Simulation summary

[r2SCAN+U+rVV10] Rb₂LiCrI₆ (No. 12) (remark: without LO-TO splitting): ω_max(Γ) = 272 cm^-1
[r²SCAN] Rb2ZnSnTe4 (I-42m) (remark: without LO-TO splitting): ω_max(Γ) = 200 cm^-1
[r2SCANh] Cu₂ZnSiS₄ (No. 31) (remark: without LO-TO splitting): ω_max(Γ) = 528 cm^-1
[SevenNet-l3i5 (machine-learned potential)] TiTa₂Al₂ (No. 127) (remark: without LO-TO splitting): ω_max(Γ) = 470 cm^-1
[r²SCAN] Pb₇Br₂F₁₂ (No. 174) (remark: has imaginary modes; without LO-TO splitting): ω_max(Γ) = 351 cm^-1
[r2SCAN+rVV10] Ba₂MgAsP (No. 36) (remark: without LO-TO splitting): ω_max(Γ) = 282 cm^-1
[r²SCAN] LaMoO4Br (Pc) (remark: without LO-TO splitting): ω_max(Γ) = 949 cm^-1
[GGA-PBEsol] Nb3Ir (Pm-3n), +1% biaxial strain in the (001) plane, other dimensions held (remark: without LO-TO splitting): ω_max(Γ) = 289 cm^-1
[vdW-DF3-opt1] KAlSbH (R3m) (remark: without LO-TO splitting): ω_max(Γ) = 1562 cm^-1
[r²SCAN] TaNb₃As₂P₂ (No. 8), -3.6% biaxial strain in the (001) plane, other dimensions held (remark: without LO-TO splitting): ω_max(Γ) = 433 cm^-1
[r2SCAN+rVV10] K2PtAs2 (Cmcm) (remark: without LO-TO splitting): ω_max(Γ) = 290 cm^-1
[r²SCAN] SrY₄Ag₅ (No. 123) (remark: without LO-TO splitting): ω_max(Γ) = 152 cm^-1
[HSE] Sc₂HfN₂ (No. 71) (remark: without LO-TO splitting): ω_max(Γ) = 548 cm^-1
[r²SCAN] RbScCr₂O₈ (No. 12) (remark: without LO-TO splitting): ω_max(Γ) = 1036 cm^-1
[SevenNet-0 (machine-learned potential)] L12 UAl₃, +2.25% uniaxial strain along [001] (remark: not the ground state; without LO-TO splitting): ω_max(Γ) = 241 cm^-1
[r²SCAN] Co₃Al₂Ge (No. 65) (remark: without LO-TO splitting): ω_max(Γ) = 379 cm^-1
[r²SCAN] IrIn2 (C2/m) (remark: without LO-TO splitting): ω_max(Γ) = 187 cm^-1
[HSE] Li₃BiS₄ (No. 121) (remark: without LO-TO splitting): ω_max(Γ) = 376 cm^-1
[vdW-DF-C09] MgHgO₂ (No. 166) (remark: without LO-TO splitting): ω_max(Γ) = 653 cm^-1
[HSE06+D3] MgSc₂Te₄ (No. 166) (remark: without LO-TO splitting): ω_max(Γ) = 273 cm^-1
[MACE-MPA-0 (machine-learned potential)] CuCd₂InS₄ (No. 8) (remark: without LO-TO splitting): ω_max(Γ) = 301 cm^-1
[SevenNet-l3i5 (machine-learned potential)] TiNb₅ (No. 65), at 2.5 GPa (remark: without LO-TO splitting): ω_max(Γ) = 203 cm^-1
[SevenNet-0 (machine-learned potential)] RbKTe (P4/nmm) (remark: without LO-TO splitting): ω_max(Γ) = 116 cm^-1
[rVV10] SiTeH₂ (No. 8) (remark: without LO-TO splitting): ω_max(Γ) = 4238 cm^-1
[r2SCAN+U] CoF2 (Pa-3) (remark: without LO-TO splitting): ω_max(Γ) = 449 cm^-1
[GGA-PBEsol] Ba2N2H (C2/c) (remark: without LO-TO splitting): ω_max(Γ) = 1333 cm^-1
[PET-MAD-S 1.6 (machine-learned potential)] SnGe₅ (No. 44), +3% biaxial strain in the (010) plane (remark: without LO-TO splitting): ω_max(Γ) = 268 cm^-1
[PET-MAD-S 1.6 (machine-learned potential)] B3 MgSe, +0.75% biaxial strain in the (111) plane (remark: without LO-TO splitting): ω_max(Γ) = 272 cm^-1
[PET-MAD-S 1.6 (machine-learned potential)] Al5AsSb4 (R3m) (remark: without LO-TO splitting): ω_max(Γ) = 355 cm^-1
[PET-MAD-S 1.6 (machine-learned potential)] Rb₂CaBr₄ (No. 12) (remark: without LO-TO splitting): ω_max(Γ) = 203 cm^-1
[MACE-MPA-0 (machine-learned potential)] CuMnSb (No. 129) (remark: without LO-TO splitting): ω_max(Γ) = 217 cm^-1
[PET-MAD-S 1.6 (machine-learned potential)] LiCu₃ (No. 25) (remark: without LO-TO splitting): ω_max(Γ) = 436 cm^-1